Calculated properties

We ran r²SCAN on the tungsten ruthenium boride WRuB (space group Pnma) and found that its shear modulus is 172 GPa, its Young's modulus is 439 GPa, its Poisson ratio is 0.28, its density is 14 g/cm³, its hydrostatic bulk modulus is 330 GPa and its universal anisotropy index is 0.27. We ran r²SCAN+U on the strontium iron gold oxide Sr₂FeAuO₆ (space group C2/m) and found that its shear modulus is 27.6 GPa, its Young's modulus is 78.3 GPa, its Poisson ratio is 0.42, its density is 7.06 g/cm³, its hydrostatic bulk modulus is 160 GPa and its universal anisotropy index is 37. When the yttrium scandium boride YScB₄ (space group P6/mmm) is calculated with r²SCAN, the shear modulus is 179 GPa, the Young's modulus is 404 GPa, the Poisson ratio is 0.13, the density is 4.43 g/cm³, the hydrostatic bulk modulus is 180 GPa and the universal anisotropy index is 0.04. When Ta2CoB2 (space group Immm) is calculated with r²SCAN, the shear modulus is 204 GPa and the Young's modulus is 494 GPa. We ran r²SCAN on Ca3Ga2Ge4O14 (space group C2) and found that its shear modulus is 43.1 GPa, its Young's modulus is 115 GPa, its Poisson ratio is 0.34, its density is 4.57 g/cm³, its hydrostatic bulk modulus is 116 GPa and its universal anisotropy index is 0.60. When intermetallic Ca₂RhCu₃Ga₄ (space group P4̄m2) is calculated with r²SCAN, the shear modulus is 39.5 GPa, the Young's modulus is 103 GPa, the Poisson ratio is 0.30, the density is 6.25 g/cm³, the hydrostatic bulk modulus is 86.6 GPa and the universal anisotropy index is 0.29. When the rubidium mercury bromide RbHgBr₃ (space group P4/mmm) is calculated with r²SCAN+rVV10, the shear modulus is 11 GPa and the Young's modulus is 29 GPa. We ran r²SCAN on B1 CaS and found that its shear modulus is 43.3 GPa and its Young's modulus is 105 GPa. We ran r²SCAN on VW8 (space group I4/mmm) and found that its shear modulus is 149 GPa, its Young's modulus is 386 GPa, its Poisson ratio is 0.29, its density is 18 g/cm³, its hydrostatic bulk modulus is 306 GPa and its universal anisotropy index is 0.05. We ran r²SCAN on Mg₂GaPN₄ (space group Pmn2₁) and found that its shear modulus is 90.4 GPa, its Young's modulus is 231 GPa, its Poisson ratio is 0.27, its density is 3.88 g/cm³, its hydrostatic bulk modulus is 171 GPa and its universal anisotropy index is 0.42. When intermetallic Ta₂Mo₃ (space group I4/mmm) is calculated with r²SCAN, the shear modulus is 100 GPa, the Young's modulus is 265 GPa, the Poisson ratio is 0.32, the density is 13.1 g/cm³, the hydrostatic bulk modulus is 248 GPa and the universal anisotropy index is 0.43. When the nickel tin selenide NiSnSe (space group P2₁3) is calculated with r²SCAN, the shear modulus is 54.7 GPa, the Young's modulus is 138 GPa, the Poisson ratio is 0.27, the density is 7.65 g/cm³, the hydrostatic bulk modulus is 98.2 GPa and the universal anisotropy index is 0.13.